With r2SCAN+U, we obtain for VO [Pmmn] a density of 5.55 g/cm³ and an energy above competing phases of -13 meV/atom. Measurements on VO (rock-salt, Fm-3m) find a density of 5.758 g/cm³ (287 K).